{"formula": "Bi₃NbO₇", "sg": "P1̄", "xc": "r²SCAN", "E_hull [meV atom⁻¹]": 0.0, "energy of cohesion [eV per atom]": 4.86, "D_calc [g/cm3]": 8.43, "formation energy E_f calculated with spin–orbit coupling (SOC) [eV per atom]": -1.720}
{"formula": "BaCoCr₂O₈", "sg": "C2/m", "xc": "r2SCAN+U", "E_hull [meV atom⁻¹]": 13, "D_calc [g/cm3]": 3.86}
{"formula": "H₆Si₂O", "sg": "P2₁2₁2₁", "xc": "r2SCAN+rVV10", "E_hull [meV atom⁻¹]": 53, "energy of cohesion [eV per atom]": 3.40, "D_calc [g/cm3]": 1.23}
{"formula": "Y₃Al₅S₁₂", "sg": "Ia3̄d", "xc": "r²SCAN", "E_hull [meV atom⁻¹]": 0.0, "energy of cohesion [eV per atom]": 4.98, "D_calc [g/cm3]": 3.18}
{"formula": "Li₂Fe₃SnO₈", "sg": "Cc", "xc": "r2SCAN+U", "E_hull [meV atom⁻¹]": 44, "D_calc [g/cm3]": 4.85, "formation energy E_f calculated with spin–orbit coupling (SOC) [eV per atom]": -1.798}
{"formula": "GdFeO4", "sg": "I41/amd", "xc": "r2SCAN+U", "E_hull [meV atom⁻¹]": 201, "D_calc [g/cm3]": 5.63}
{"formula": "Cs₂Pm₂PuS₆", "sg": "C2/m", "xc": "r2SCAN+rVV10", "remark": "4f levels left out", "E_hull [meV atom⁻¹]": 20, "D_calc [g/cm3]": 4.64, "total magnetization excluding 4f moments [μB per formula unit]": 0.00}
{"formula": "Ba₂SeS", "sg": "R3̄m", "xc": "r2SCAN+rVV10", "E_hull [meV atom⁻¹]": 4, "energy of cohesion [eV per atom]": 4.98, "D_calc [g/cm3]": 4.67}
{"formula": "CsNaBa2Cl6", "sg": "R3", "xc": "r2SCAN+rVV10", "E_hull [meV atom⁻¹]": 119, "energy of cohesion [eV per atom]": 4.02, "D_calc [g/cm3]": 2.99}
{"formula": "C₁₅H₁₁N₃O₆", "sg": "P1̄", "xc": "r2SCAN+rVV10", "E_hull [meV atom⁻¹]": 289, "energy of cohesion [eV per atom]": 5.22, "D_calc [g/cm3]": 1.59}
{"formula": "gamma-chlorpropamide (C₁₀H₁₃ClN₂O₃S)", "xc": "r2SCAN+rVV10", "E_hull [meV atom⁻¹]": 232, "energy of cohesion [eV per atom]": 4.62, "D_calc [g/cm3]": 1.54}
{"formula": "GdCuOS", "sg": "P4/nmm", "xc": "r²SCAN", "E_hull [meV atom⁻¹]": 17, "energy of cohesion [eV per atom]": 5.63, "D_calc [g/cm3]": 7.22}
{"formula": "NaSrNb₂O₆F", "sg": "I4̄m2", "xc": "r²SCAN", "E_hull [meV atom⁻¹]": 16, "energy of cohesion [eV per atom]": 6.15, "D_calc [g/cm3]": 4.23}
{"formula": "K₂LiIF₆", "sg": "P1̄", "xc": "r²SCAN", "E_hull [meV atom⁻¹]": 83, "energy of cohesion [eV per atom]": 3.35, "D_calc [g/cm3]": 3.10, "formation energy E_f calculated with spin–orbit coupling (SOC) [eV per atom]": -2.368}
{"formula": "RbS₂", "sg": "I4̄2d", "xc": "r2SCAN+rVV10", "E_hull [meV atom⁻¹]": 24, "energy of cohesion [eV per atom]": 3.14, "D_calc [g/cm3]": 2.66}
{"formula": "La₂H₄Po", "sg": "R3̄m", "xc": "r²SCAN", "E_hull [meV atom⁻¹]": 2, "energy of cohesion [eV per atom]": 3.71, "D_calc [g/cm3]": 6.74, "formation energy E_f calculated with spin–orbit coupling (SOC) [eV per atom]": -0.916}
{"formula": "K2Ho2US6", "sg": "C2/m", "xc": "r2SCAN+rVV10", "remark": "4f levels left out", "E_hull [meV atom⁻¹]": 19, "D_calc [g/cm3]": 4.58, "total magnetization excluding 4f moments [μB per formula unit]": 0.00}
{"formula": "Na3Np3HfS8", "sg": "R-3m", "xc": "r²SCAN", "E_hull [meV atom⁻¹]": 16, "energy of cohesion [eV per atom]": 5.00, "D_calc [g/cm3]": 5.43, "formation energy E_f calculated with spin–orbit coupling (SOC) [eV per atom]": -1.842}
{"formula": "NaTl₂In₃Br₆", "sg": "C2/m", "xc": "r2SCAN+rVV10", "E_hull [meV atom⁻¹]": 53, "energy of cohesion [eV per atom]": 2.83, "D_calc [g/cm3]": 5.20, "formation energy E_f calculated with spin–orbit coupling (SOC) [eV per atom]": -0.903}
{"formula": "KPaUO₆", "sg": "Imma", "xc": "r²SCAN", "E_hull [meV atom⁻¹]": 99, "energy of cohesion [eV per atom]": 6.58, "D_calc [g/cm3]": 5.60, "formation energy E_f calculated with spin–orbit coupling (SOC) [eV per atom]": -3.319}
{"formula": "Ba₂MnNbO₆", "sg": "C2/c", "xc": "r2SCAN+U", "E_hull [meV atom⁻¹]": 2, "D_calc [g/cm3]": 6.40}
{"formula": "RbBiHgF₆", "sg": "P312", "xc": "r²SCAN", "E_hull [meV atom⁻¹]": 79, "energy of cohesion [eV per atom]": 3.28, "D_calc [g/cm3]": 5.33, "formation energy E_f calculated with spin–orbit coupling (SOC) [eV per atom]": -2.236}
{"formula": "MoO(PO₄)", "sg": "P1̄", "xc": "r2SCAN+U", "E_hull [meV atom⁻¹]": 12, "D_calc [g/cm3]": 3.84, "lab value": "MoO(PO4) (P4/n): density = 4.06 g/cm³ (single crystal, directly measured density)"}
{"formula": "BaSr₂MgSi₂O₈", "sg": "P3̄m1", "xc": "r²SCAN", "E_hull [meV atom⁻¹]": 0.0, "energy of cohesion [eV per atom]": 6.08, "D_calc [g/cm3]": 4.71}